Simulation summary

| Crystal | Space group | Functional | Remark | Energy of mixing from Li2O and Li2S in the Fm-3m structure [meV/atom] |
|---|---|---|---|---|
| tetragonal Li4SO | P4/mmm, #123 | rSCAN | doubtful: it includes the strain energy of another functional's geometry | 131.9 |